DFT-LDA predicts that InAu2Sb (R-3m) (+2.4% uniaxial strain along [1-100]) (remark: doubtful: it relaxed to a cell whose proportions differ from the given one's by over 8%) has a D(E) averaged from about 0.2 eV below to about 0.2 eV above EF of 0.421 states/eV per atom, a ⟨vF⟩ of 11.05 10⁵ m/s, an E_strain of 2.708 meV atom⁻¹ and a σ (uniaxial, tension positive) of -1.069 GPa.

r2SCAN meta-GGA gives CsBrF₆ (R3̄, no. 148) an EFG tensor eigenvalue Vzz for Cs of 1.54 ×10²¹ V/m², a Cs quadrupolar asymmetry parameter ηQ of 0.00, an absolute value of eQV_zz/h at the cesium nucleus of 0.128 MHz, a highest-frequency Cs NQR line of 0.027 MHz, an EFG tensor eigenvalue Vzz for Br of 0.42 ×10²¹ V/m² and a Br quadrupolar asymmetry parameter ηQ of 0.00.

r2SCAN+rVV10 shifted to the HSE06 gap gives C8H20Br2CoN4O4 (P21/c) a refractive index n at 38° from [100] (λ = 589 nm) of 1.57, a b-axis refractive index at 589 nm of 1.58 and a n (λ = 589 nm, E at 38° to c) of 1.73.

r2SCAN meta-GGA gives AlCr3VSe8 (R3m) a Bader partial charge averaged over Al sites of 2.20 e, a Bader partial charge averaged over Cr sites of 1.25 e, a Bader partial charge averaged over V sites of 1.42 e and a Bader partial charge averaged over Se sites of -0.92 e.

r2SCAN meta-GGA gives RbSr4(BO3)3 (Ama2) a r.m.s. amplitude of vibration of boron parallel to the a axis at 298 K of 0.077 Å, an rms displacement of B along the b axis at 298 K of 0.083 Å, a root-mean-square displacement of boron along the c axis at 298 K of 0.078 Å, a r.m.s. amplitude of vibration of oxygen parallel to the a axis at 298 K of 0.099 Å, an rms displacement of O along the b axis at 298 K of 0.102 Å and a root-mean-square displacement of oxygen along the c axis at 298 K of 0.090 Å.

r2SCAN+rVV10 predicts that CaAl2Si2-type BaCd2As2 (P-3m1) has a nearest-neighbour bond length d(Cd–As) of 2.74 Å and a nearest-neighbour bond length d(Ba–As) of 3.30 Å.

r2SCAN meta-GGA predicts that Nb3Mn (Fm-3m) has a mean Bader basin volume V_Bader of Nb of 17.3 Å3 and a mean Bader basin volume V_Bader of Mn of 15.1 Å3.

r2SCAN meta-GGA predicts that a (100)-oriented surface of Ag₂GeSeS₂ (Cmc2₁, no. 36) (Ag-terminated, with S beneath) has an outward relaxation of surface Ag atoms relative to the slab center of -0.65 Å.